Calculated properties

Co2PtPdSi2 (space group P-4m2) by PBEsol+DMFT => γ 10.206 mJ/(mol K²)
Sc2Pd3In2 (space group R-3m) by PBEsol+DMFT => γ 6.384 mJ/(mol K²)
Ni4PtCu (space group Cmmm) by r²SCAN => energy above the ground-state hull 46 meV per atom, cohesive energy per atom 4.73 eV atom⁻¹, density of states at the Fermi level 1.27 per eV per atom, unenhanced Sommerfeld coefficient γ 18.00 mJ/(mol K²), theoretical density 11.8 g/cm³, ΔHf (incl. SOC) -0.026 eV atom⁻¹
Ti12GaSn3 (space group Pmmm) by r²SCAN => energy above the ground-state hull 17 meV per atom, cohesive energy per atom 4.63 eV atom⁻¹, density of states at the Fermi level 0.83 per eV per atom, unenhanced Sommerfeld coefficient γ 31.2 mJ/(mol K²), theoretical density 5.88 g/cm³, ΔHf (incl. SOC) -0.328 eV atom⁻¹